C$_{8}$H$_{16}$Au$_{2}$N$_{8}$Ni (C2/m, #12) / r2SCAN+rVV10 shifted to the HSE06 gap / n (λ = 589 nm, E at 46° to a) 1.81 / index of refraction along b at a wavelength of 589 nm 1.84 / principal index of refraction at λ = 589 nm with vibration direction 15° from c 2.00
LaCu$_{3}$Se$_{3}$ (P$\bar{3}$1m, #162) / hybrid DFT (HSE06) (remark: without LO-TO splitting) / highest phonon wavenumber at q = 0 (without LO–TO splitting) 196 cm-1
Ni$_{6}$ZnIn (P4/mmm, #123) / DFT (r2SCAN) / d$_{NN}$(Ni–Ni) 2.48 Å / nearest-neighbour bond length d(Ni–Zn) 2.48 Å / nearest-neighbour bond length d(Ni–In) 2.57 Å
CaMn$_{2}$Ge$_{2}$ (I4/mmm, #139) / DFT (r2SCAN) / mean E$_{vac}$ for a set of vacancies 1.52 eV
C9H6CrO3 (P21/m) / HSE06+D3 / theoretical direct band gap 4.358 eV
nitrogen occupying Ge or Si lattice sites at the interface of Si$_{0.5}$Ge$_{0.5}$ on (001)-oriented silicon, at a coverage of 1.69 × 10¹⁴ atoms cm⁻² / DFT (r2SCAN) (remark: another sort of site lies lower; the alloy is an ordered stand-in) / energy change on moving the impurity from the main interface site to the Ge site in the first atomic layer of Si$_{0.5}$Ge$_{0.5}$ 0.05 eV / interstitial site energy at the interface, referenced to the main interface site -0.21 eV / E(Ge site, bulk Si$_{0.5}$Ge$_{0.5}$) − E(main interface site) 0.27 eV / energy of the interstitial configuration in the interior of the Si$_{0.5}$Ge$_{0.5}$ layer, measured from the primary interface site -0.25 eV
Ba$_{6}$Ni$_{5}$O$_{15}$ (R32, #155), absolute temperature 300 K / r2SCAN+U / force from third-order IFCs as % of that from second-order IFCs at classical thermal displacements 15 / percentage contribution of four-phonon processes to the scattering of heat-carrying phonons 6 / percentage contribution of tunneling to thermal conductivity 24
F as an interstitial at the interface of NiGe(212) on Ge(001), 0.78×10¹⁴ per cm² / DFT (r2SCAN) (remark: another sort of site lies lower; the Fermi level reaches a band edge; an idealized interface; this method failed its lab check) / n-SBH shift relative to the undoped interface 0.02 eV
NiAs-type IrSn (P6$_{3}$/mmc, #194) / DFT (r2SCAN) / formation energy -0.25 eV atom⁻¹
cobaltous fluoride (Pnma, #62) / r2SCAN+U / energy separation to the next valence band of the same spin 0.00 eV
NbWMo$_{2}$ (Immm, #71) / DFT (r2SCAN) / D(E$_{F}$) with spin-orbit interaction 0.41 per eV per atom
Sc$_{6}$Sn$_{2}$Si (P$\bar{6}$2m, #189) / DFT (r2SCAN) / average volume of scandium atoms by Bader partitioning 14.2 Å^3 / average volume of tin atoms by Bader partitioning 41.3 Å^3 / average volume of silicon atoms by Bader partitioning 36.0 Å^3
C$_{6}$H$_{4}$Cl$_{2}$N$_{2}$NiS (Pmma, #51) / r2SCAN+rVV10 (remark: without LO-TO splitting) / highest phonon wavenumber at q = 0 (without LO–TO splitting) 3228 cm-1
BaNdGaO$_{4}$ (P2$_{1}$2$_{1}$2$_{1}$, #19), N$_\text{O}$, Wyck. 4a, frac. coords. 0.16 0.75 0.47 / r2SCAN with HSE06 band edges / ZPL position for electron capture by a center of charge 0 3.26 eV / relaxation energy for electron capture in charge state 0 0.90 eV / mean phonon energy ħω for electron capture at q = 0 49 meV / lower-bound Huang-Rhys factor for capture of an electron by the defect with charge 0 18.3 / classical barrier height E$_{b}$ for radiationless electron capture at defect charge 0 1.54 eV / peak emission energy E$_{em}$ for electron capture at charge 0 (if radiative) 2.36 eV
Zr$_{2}$Pd$_{3}$Cu (P4mm, #99) / DFT (r2SCAN) / per-atom electron population of the occupied Zr(4d) states 2.9 / E$_{F}$-referenced center of mass of the occupied Zr 4d partial DOS -2.59 eV / per-atom electron population of the occupied Pd(4d) states 9.2 / E$_{F}$-referenced center of mass of the occupied Pd 4d partial DOS -3.38 eV / per-atom electron population of the occupied Cu(3d) states 9.7 / E$_{F}$-referenced center of mass of the occupied Cu 3d partial DOS -3.07 eV
Sc$_{9}$Ga$_{3}$O$_{2}$ (P$\bar{3}$m1, #164) / DFT (r2SCAN) (remark: the magnetic order is undecided) / highest magnetic moment on any atom 0.26 μB / J$_{s}$ 0.16 T / abs(P(E$_{F}$)) 15 % / E(lowest non-FM order) − E(FM) 4 meV per magnetic atom
CaZn (Cmcm, #63) / BEEF-vdW / DOS near E$_{F}$ (about ±0.2 eV) 0.837 states/eV per atom
TcIrSi$_{3}$ (Pbcn, #60) / DFT (PBEsol) / density ρ 8.90 g/cc / E$_{hull}$ (compound itself excluded from the hull) -2 meV/atom
La$_{6}$Mg$_{23}$Te (Fm$\bar{3}$m, #225) / DFT (r2SCAN) / modulus of rigidity 24.4 GPa / tensile modulus 60.9 GPa / Poisson coefficient 0.25 / density ρ 3.18 g/cc / incompressibility K 40.1 GPa / universal elastic anisotropy (A$_{U}$) 0.34
(1 1 0) lanthanum monobismuthide surface (Fm$\bar{3}$m, #225), LaBi-terminated, with LaBi beneath / r2SCAN+rVV10 / surface energy 1.10 J/m^2
2H-WSe2 (P63/mmc), P on Se's site next to Ta on W's site / hybrid DFT (HSE06) / association energy for P$_\text{Se}^{0}$ + Ta$_\text{W}^{-}$ + h⁺ -> (P$_\text{Se}$–Ta$_\text{W}$)$^{0}$ (energy cost of separating the pair) 0.03 eV / association energy for P$_\text{Se}^{0}$ + Ta$_\text{W}^{-}$ -> (P$_\text{Se}$–Ta$_\text{W}$)$^{-}$ (energy cost of separating the pair) -0.16 eV / association energy for P$_\text{Se}^{-}$ + Ta$_\text{W}^{-}$ -> (P$_\text{Se}$–Ta$_\text{W}$)$^{2-}$ (energy cost of separating the pair) -0.65 eV
cubic CoSi(110)/cubic CdSe(110) Schottky contact / r2SCAN+rVV10 with HSE06 band edges (remark: this method failed a lab check: a barrier's change between two metals on one substrate) / n-type Schottky barrier -0.340 eV / p-type Schottky barrier 1.73 eV
(10$\bar{1}$0) hexagonal Laves phase zirconium dialuminide surface / DFT (r2SCAN) / electron work function 3.83 eV
LiAg$_{2}$Sn (P6$_{3}$/mmc, #194) / DFT (r2SCAN) / theoretical energy band gap 0.00 eV
MgLaCu$_{2}$Al (I$\bar{4}$m2, #119), Zr$_\text{La}$, site fraction 1/5 / DFT (r2SCAN) / DOS near E$_{F}$ (about ±0.4 eV) 0.697 states/eV per atom
Sc8Te (P-62m) / PBEsol+SOC / Drude plasma energy 2.3 eV / rms Fermi velocity √⟨v_F²⟩ 0.21 ×10⁶ m/s / Fermi-level density of states g(E$_{F}$) summed over spin 1.10 per eV per atom / Eliashberg coupling constant λ 0.34 / electron-phonon coupling parameter for transport 0.47 / energy below which phonons contribute 50% of the transport coupling constant λ$_{tr}$ 15 meV
In2S3 (R-3c), +4.5% shear strain between [0001] and [1-100] / DFT (r2SCAN) / theoretical energy band gap 1.02 eV [expt.: unstrained In2S3 (β, I41/amd): band gap 2.1 eV (indirect)]
Rb$_{7}$NaSi$_{8}$ (Pa$\bar{3}$, #205) / hybrid DFT (HSE06) / theoretical energy band gap 2.31 eV
ScPdZnIn (F-43m) / DFT (r2SCAN) / per-atom electron population of the occupied Sc(3d) states 2.0 / E$_{F}$-referenced center of mass of the occupied Sc 3d partial DOS -1.99 eV / per-atom electron population of the occupied Pd(4d) states 9.4 / E$_{F}$-referenced center of mass of the occupied Pd 4d partial DOS -3.28 eV / per-atom electron population of the occupied Zn(3d) states 9.9 / E$_{F}$-referenced center of mass of the occupied Zn 3d partial DOS -7.74 eV
(0 1 0) Sc$_{5}$Rh$_{2}$In$_{4}$ surface (Pbam, #55), Sc-terminated, with In beneath and, on the other side, In-terminated, with Sc beneath / DFT (r2SCAN) / avg. surface energy γ$_{s}$ 1.36 J/m^2 / directionally averaged mean tensile surface stress f 0.9 N/m
HfZrN$_{2}$O (I4mm, #107), at a pressure of 3 GPa / hybrid DFT (HSE06) / theoretical energy band gap 2.88 eV
Pt$_{5}$Pd$_{3}$ (R$\bar{3}$m, #166) / optB88-vdW / theoretical energy band gap 0.00 eV